DFT results

Cs2V2HCl5 [#38] was studied in r2SCAN+U+rVV10, where its cell volume (Z = 2) equals 514.8 Å³. Within TPSS, beta-MoSi2 [P6222] is found to have a unit cell volume (Z = 3) of 119.7 Å³.